Simulation summary

Sn2Te3 (space group Pnma) | r2SCAN+rVV10 | volume: 33.8 Å^3/atom
film of MoRh$_3$ on AlGaN$_2$(000-1) | r²SCAN | energy per unit interface area: 2.12 J m-2